Simulation summary

Mn₂OCl₂ [F222] by DFT (r2SCAN) => ρ_calc 3.22 g/cc, energy relative to competing phases 66 meV atom⁻¹, E_coh 4.04 eV atom⁻¹
(H3O)Cl5 [Pmn21] by r2SCAN+D4 => ρ_calc 1.81 g/cc, energy relative to competing phases 45 meV atom⁻¹
ScOsIr₂ [P4/mmm] by DFT (r2SCAN) => ρ_calc 17.07 g/cc, E_coh 7.00 eV atom⁻¹, DOS(E_F) 0.85 per eV per atom
RbCuFeF6 [P1] by r2SCAN+rVV10 => ρ_calc 3.91 g/cc, energy relative to competing phases 16 meV atom⁻¹, E_coh 4.19 eV atom⁻¹
Cs₆PdAu₄H₁₈ [I-42m] by r2SCAN+rVV10 => ρ_calc 5.36 g/cc, energy relative to competing phases 2 meV atom⁻¹, E_coh 2.56 eV atom⁻¹
KAlSiS4 [I-4] by DFT (r2SCAN) => ρ_calc 2.12 g/cc, E_coh 4.16 eV atom⁻¹
Sc₂MoN₄ [Fd-3m] by DFT (r2SCAN) => ρ_calc 4.73 g/cc, energy relative to competing phases 120 meV atom⁻¹, E_coh 6.01 eV atom⁻¹
Ba2AgPI2 [P63/mmc] by r2SCAN+rVV10 => ρ_calc 5.06 g/cc, energy relative to competing phases 98 meV atom⁻¹, E_coh 3.74 eV atom⁻¹
L21 Ni₂MnAl by DFT (PBE) => ρ_calc 6.82 g/cc, energy relative to competing phases 16 meV atom⁻¹, E_coh 4.60 eV atom⁻¹, DOS(E_F) 0.65 per eV per atom
Al₃GaO₆ [R3] by DFT (PBEsol) => ρ_calc 4.631 g/cc, mean NN distance 1.873 angstrom, lattice parameter along the a axis 4.832 angstrom, lattice parameter c 13.12 angstrom, average distance from the Al site to its 6 nearest neighbors 1.921 angstrom
Hf2Sb [I4/mmm] by r2SCAN+rVV10 => ρ_calc 12.36 g/cc, E_coh 5.87 eV atom⁻¹, DOS(E_F) 0.62 per eV per atom
KSbO₂ [C2/c] by DFT (r2SCAN) => ρ_calc 4.25 g/cc, energy relative to competing phases -37 meV atom⁻¹, E_coh 3.92 eV atom⁻¹